1. La27MnIr17 (P1), manganese dissolved at low concentration: r2SCAN meta-GGA (remark: with the Mn on La) enthalpy of solution of the dopant -0.03 eV, dissolution energy per dopant atom at saturation 0.09 eV, volume change per dopant atom -7.4 Å3, Eb (solute–vacancy) -0.01 eV